{"formula": "CaCd3S4", "sg": "Pm-3m", "xc": "DFT-r2SCAN", "unit-cell volume (8 atoms) [Å³]": 168.0, "volume per atom [Å³]": 21.00}
{"formula": "Ta2Al", "sg": "P-62m", "xc": "PET-MAD-S 1.6 (machine-learned potential)", "unit-cell volume (6 atoms) [Å³]": 103.8, "volume per atom [Å³]": 17.30}
{"formula": "MgCuAl", "sg": "Imma", "xc": "PET-OMAD-S (machine-learned potential)", "unit-cell volume (Z = 4) [Å³]": 185.6, "volume per atom [Å³]": 15.47}
{"formula": "MgAgAu4Al2", "sg": "R-3m", "xc": "DFT-r2SCAN", "unit-cell volume (hexagonal axes, Z = 3) [Å³]": 399.6, "volume per atom [Å³]": 16.65}
{"formula": "La2ThGeSe3", "sg": "Cc", "xc": "r2SCAN+rVV10", "unit-cell volume (28 atoms) [Å³]": 734.7, "volume per atom [Å³]": 26.24}
{"formula": "ordered W0.5Mo0.5Ru3", "sg": "P-6m2", "xc": "DFT-PBE", "unit-cell volume (8 atoms) [Å³]": 114.2}
{"formula": "Zr2Fe3Si", "sg": "R-3m", "xc": "DFT-r2SCAN", "unit-cell volume (hexagonal axes, Z = 3) [Å³]": 262.6, "volume per atom [Å³]": 14.59}
{"formula": "LaCdI", "sg": "R-3m", "xc": "r2SCAN+rVV10", "unit-cell volume (hexagonal axes) [Å³]": 650.3, "number of formula units Z": 6}